{"compound": "durangite (NaAl(AsO4)F)", "method": "r²SCAN shifted to the HSE06 gap", "refractive index for 589 nm light polarised at an angle of 42° to the a-axis": 1.63, "n(589 nm) at 16° from c": 1.65, "RI at 589 nm (along b)": 1.65, "experimental value": "refractive index = 1.673 (durangite, at 589 nm)"}
{"compound": "LuIn(BO3)2", "space_group": "R-3", "system": "neutral vacant O site", "method": "DFT (r2SCAN)", "change in net spin moment caused by a single vacancy [Bohr magnetons]": 0.00}
{"compound": "ordered CuGa0.75Al0.25Se2", "space_group": "P1", "system": "(0 0 1) face, terminated by Cu over Se, Cu, Se, Ga, Se, Ga, Se, Cu, Se, Cu, Se and Al, from the bulk band edges", "method": "DFT (r2SCAN)", "CBM depth below vacuum [eV]": 4.27}
{"compound": "C12H10S2", "space_group": "P21/c", "method": "DFT (LDA)", "remark": "doubtful: it includes the strain energy of another functional's geometry", "E_form [eV/atom]": 0.17}
{"compound": "Y3Ag2Ga", "space_group": "P-3m1", "method": "DFT (r2SCAN)", "average Bader charge of Y [e]": 1.57, "average Bader charge of Ag [e]": -1.52, "average Bader charge of Ga [e]": -1.67}
{"compound": "Cd3STe2", "space_group": "Imm2", "system": "(001) biaxial strain, ε = -3%", "method": "DFT (r2SCAN)", "frequency of the lowest Γ-point optical mode (negative values denote imaginary frequencies) [cm^-1]": 31.93}
{"compound": "amorphous Ta2O5", "system": "Co on Ta's site, mean over sites", "method": "hybrid DFT (HSE06)", "remark": "this method failed its lab check; a learned potential made the glass", "(0/−2) transition level above the valence band [eV]": 1.53, "(0/−2) transition level below the conduction band [eV]": 3.36}
{"compound": "BaPr2PdO5", "space_group": "P4/mbm", "method": "hybrid DFT (HSE06)", "remark": "4f levels left out", "computed smallest valence-to-conduction band separation at the same k-point [eV]": 4.21}
{"compound": "weberite-type La3TaO7", "space_group": "Cmcm", "system": "vacant La site, at (0, 0, 0) on Wyckoff site 4a, growth optimized to form this defect", "method": "r²SCAN with HSE06 band edges", "remark": "By its imaginary polar vibration the perfect crystal would distort at 0 K, and these numbers are for the undistorted form", "formation energy (EF = Eg/2) [eV]": 0.58}
{"compound": "Rb2SrCr2O8", "space_group": "R-3m", "system": "holes in the valence band", "method": "r²SCAN with spin–orbit coupling", "maximum power factor divided by relaxation time at room temperature [×10¹⁰ W/(m K² s)]": 11, "maximum power factor divided by relaxation time at 600 K [×10¹⁰ W/(m K² s)]": 18, "maximum power factor divided by relaxation time at 900 K [×10¹⁰ W/(m K² s)]": 19}
{"compound": "ordered Cd0.2Zn0.8O", "space_group": "I-4m2", "method": "DFT (r2SCAN)", "remark": "signs depend on the cell's orientation", "e15 coefficient [C/m²]": -1.03, "e31 coefficient [C/m²]": -0.82}
{"compound": "PdAu2Te6", "space_group": "P-31m", "method": "r²SCAN+rVV10", "L* (CIELAB colour)": 93, "a*": -1, "b*": 5, "metric chroma C*ab": 5}
{"compound": "Ba2TaOS3", "space_group": "Immm", "method": "DFT (r2SCAN)", "Im ε_inter at ħω = 3 eV": 2.9, "Im ε_inter at ħω = 5 eV": 4.7}
{"compound": "C15 NbCr2", "method": "r²SCAN+rVV10", "cohesive energy per atom [eV/atom]": 4.62}
{"compound": "film of tantalum diboride (10-11) (P6/mmm) on indium niobate (110) (P2/c)", "method": "r²SCAN+rVV10", "remark": "this method failed a lab check: work of separation", "work of separation (WoS) [J/m^2]": 1.50}
{"compound": "In3As2", "space_group": "P-3m1", "method": "DFT-PBEsol", "electronic density of states near the Fermi level (within about 0.2 eV) [states/eV per atom]": 0.324}
{"compound": "WBO4", "space_group": "I4_1/amd", "method": "r²SCAN+U", "crystal density [g/cm3]": 8.05, "energy above the lowest-energy combination of other phases [meV per atom]": 27}
{"compound": "CrPS4", "space_group": "C2/m", "method": "r²SCAN+rVV10", "me* [mₑ]": 1.20}
{"compound": "Ca3Ag2Ga", "space_group": "P4/mmm", "method": "PET-OMat-S (machine-learned potential)", "polycrystalline shear modulus in the Voigt-Reuss-Hill approximation [GPa]": 19.92, "VRH-averaged elastic modulus E [GPa]": 50.61, "elastic constant C11 [GPa]": 56.92, "elastic constant C12 [GPa]": 24.96, "elastic constant C13 [GPa]": 27.72, "elastic constant C33 [GPa]": 56.33}
{"compound": "Y2(CN2)NI", "space_group": "Cmmm", "method": "DFT (r2SCAN)", "shortest C–N bond length [Å]": 1.23, "shortest Y–N bond length [Å]": 2.21, "shortest Y–I bond length [Å]": 3.20}
{"compound": "Cu2Ni", "space_group": "P-3m1", "method": "PET-OMat-S (machine-learned potential)", "atomic volume [Å³ per atom]": 11.3}
{"compound": "BaMnAlF7", "space_group": "C2/c", "method": "r²SCAN+U and HSE06", "high-frequency relative permittivity": 2.23, "vibrational part of the static dielectric constant": 9.16, "index of refraction": 1.49, "Δn": 0.005, "reflectance in the transparent region below the gap": 0.039, "electronic polarisability [Å³ per formula unit]": 8.97}
{"compound": "Ba2ScTiS6", "space_group": "R-3m", "method": "DFT (r2SCAN)", "atomic volume [Å³ per atom]": 24.0}
{"compound": "Sr3Al2P4", "space_group": "C2/c", "system": "for T = 600 K", "method": "DFT (r2SCAN)", "phonon thermal conductivity in the a direction inside one 100 nm grain [W/mK]": 1.0, "intragranular κ_lat along the b axis (grain size 100 nm) [W/mK]": 1.1, "lattice thermal conductivity along the c axis within a single 100 nm grain [W/mK]": 0.94}
{"compound": "ordered FeP0.25Sb0.625As0.125", "space_group": "Cm", "method": "hybrid DFT (HSE06)", "computed band gap [eV]": 0.00}
{"compound": "Zr6NiIr5", "space_group": "Immm", "system": "193Ir Mössbauer resonance", "method": "DFT (r2SCAN)", "average isomer shift relative to Ir metal [mm/s]": 1.56}
{"compound": "RbPd2F6", "space_group": "Fd-3m", "method": "DFT (r2SCAN)", "crystal density [g/cm3]": 4.48, "energy above the lowest-energy combination of other phases [meV per atom]": 55, "cohesive energy [eV/atom]": 3.39, "N(EF) [per eV per atom]": 0.19}
{"compound": "SrTe3O8", "space_group": "P4_2/m", "system": "(2 1 1) face, terminated by a half-occupied layer of O over Te (out of TeO), O (out of TeO), a half-occupied layer of O and SrO, from the bulk band edges", "method": "hybrid DFT (HSE06)", "CBM depth below vacuum [eV]": 2.81}
{"compound": "scheelite thorium germanate", "system": "for T = 300 K", "method": "DFT (r2SCAN)", "κL [W/mK]": 8.7, "phonon thermal conductivity of the isotopically pure crystal [W/mK]": 8.7, "lattice thermal conductivity including grain-boundary scattering (100 nm grains) [W/mK]": 5.1, "phonon thermal diffusivity Dph [mm²/s]": 3.5, "ρc_v [MJ/(m³ K)]": 2.47, "heat-capacity-weighted anharmonic linewidth (% of frequency)": 1.2}
{"compound": "orthorhombic arsenic pentoxide", "method": "MS2", "E_form [eV/atom]": -1.25, "experimental value": "formation enthalpy = -221.1 kcal/mol (298 K)"}
{"compound": "NiPtGeO6", "space_group": "P-31c", "system": "for T = 600 K", "method": "r²SCAN+U", "frequency at which the normalised accumulated lattice thermal conductivity for 100 nm crystallites reaches 50% [cm^-1]": 85, "frequency at which the normalised accumulated lattice thermal conductivity for 100 nm crystallites reaches 90% [cm^-1]": 186}
{"compound": "Ta2Ni9Au", "space_group": "P4/mmm", "method": "DFT (r2SCAN)", "saturation magnetisation μ_0M_s [T]": 0.010, "spin polarization of the density of states at the Fermi level [%]": -9}